LDA run on monoclinic SnSiS2Te2 [P21, #4] (remark: doubtful: it includes the strain energy of another functional's geometry) finished: formation energy = -0.25 eV/atom
ensemble Monte Carlo (on r2SCAN's valleys corrected by HSE06) run on monoclinic Zn2Si2As3P [C2, #5] finished: fall of the electrons' velocity between the field of its maximum and twice that field = 10 %, maximum drift velocity of electrons = 0.87 10⁷ cm/s, field at which electrons reach 90% of their maximum velocity = 57 kV/cm, electron mobility along the field by Monte Carlo = 290 cm²/(V s), mean energy of electrons at 100 kV/cm = 0.240 eV, mean velocity of electrons over their first 50 nm at 100 kV/cm = 1.00 10⁷ cm/s
r²SCAN run on trigonal Co10WNb [P312, #149] finished: density of states within about 0.4 eV of the Fermi level = 1.015 states/eV per atom, spin polarisation near the Fermi level = -57.38 %, largest spin moment on one atom = 1.638 μB
HSE06 run on Bi2O2Te0.125Se0.875 [I4/mmm, #139], randomly substituted solid solution finished: gaps to the conduction edge at other points (zone-boundary point k = (0.5, 0.5, 0)) = 1.30 eV
DD-RSH-CAM run on zinc-blende GaAs [F-43m, #216], potassium substitutional on gallium (remark: further charges may be stable) finished: zero phonon line (electron capture at charge 0) = 0.82 eV, mean phonon energy (electron capture at charge 0) = 19 meV
r²SCAN run on cubic Os6Ba4O18Cl [I23, #197] finished: elastic constant (C11) = 226 GPa, elastic constant (C12) = 79.6 GPa, elastic constant (C44) = 50.5 GPa
HSE06 run on CdMoPoO6 [P-421m] finished: calculated least direct gap = 4.32 eV, calculated band gap with spin-orbit coupling = 3.97 eV, calculated least direct gap with spin-orbit coupling = 4.16 eV
r2SCAN+rVV10 run on SnSeS [C2/m], at 300 K finished: lattice thermal conductivity within one 100 nm grain (a) = 0.91 W/(m K), lattice thermal conductivity within one 100 nm grain (b) = 7.0 W/(m K), lattice thermal conductivity within one 100 nm grain (c) = 7.0 W/(m K)
r2SCAN + spin-orbit coupling run on tetragonal GaInMgSe4 [I-4, #82] finished: valence split off energy = 0.37 eV, valence spin splitting = 0.00 meV, conduction spin splitting = 0.00 meV
r²SCAN run on cubic SiB6 finished: lowest optical phonon at the zone centre (negative if imaginary) = -268.8 cm⁻¹
r2SCAN + spin-orbit coupling run on Nb2CoPt5 [Amm2] finished: orbital moments (spins along a, Co) = 0.063 μB
r²SCAN run on MnTiVSe2S2 [Cm] finished: electron density of states mass = 5.3 m_e, effective density of conduction states at 300 K = 3.1e+20 per cm³, distance to the next conduction band of its spin = 0.34 eV, hole mass = 3.4 m_e, hole density of states mass = 6.4 m_e, effective density of valence states at 300 K = 4.1e+20 per cm³
HSE06 + spin-orbit coupling run on Ba2ScSbO6 [Fm-3m], holes finished: Seebeck coefficient at 600 K (doping 1e+18 per cm³) = 805 μV/K, Seebeck coefficient at 600 K (doping 1e+19 per cm³) = 606 μV/K, Seebeck coefficient at 600 K (doping 1e+20 per cm³) = 408 μV/K, Seebeck coefficient at 600 K (doping 1e+21 per cm³) = 212 μV/K
HSE06 + spin-orbit coupling run on orthorhombic NbOF3 [Cmcm, #63], hole carriers finished: Seebeck coefficient at 600 K (doping 1e+18 per cm³) = 730 μV/K, Seebeck coefficient at 600 K (doping 1e+19 per cm³) = 531 μV/K, Seebeck coefficient at 600 K (doping 1e+20 per cm³) = 334 μV/K, Seebeck coefficient at 600 K (doping 1e+21 per cm³) = 145 μV/K
r²SCAN run on orthorhombic Mg2SiO4 [Cmc21, #36] (remark: signs depend on the cell's orientation) finished: second-harmonic coefficient (d31) = -0.23 pm/V, second-harmonic coefficient (d32) = -0.09 pm/V, second-harmonic coefficient (d33) = -0.05 pm/V
r2SCAN+rVV10 run on monoclinic V2TaTe6 [C2/m, #12] finished: electrons per atom (filled shells, Ta 5d) = 4.0, band centre from the Fermi level (filled shells, Ta 5d) = -2.82 eV, electrons per atom (filled shells, V 3d) = 3.9, band centre from the Fermi level (filled shells, V 3d) = -1.61 eV, electrons per atom (filled shells, Te 5s) = 1.8, band centre from the Fermi level (filled shells, Te 5s) = -11.25 eV